Calculated properties

Calculations on InGaAlAs3 in Imm2 with MS2 (remark: doubtful: it includes the strain energy of another functional's geometry) yield a formation enthalpy of -0.4 eV per atom.
With PBE, we obtain for Pt3Cd in Pm-3m a formation enthalpy of -0.2 eV per atom.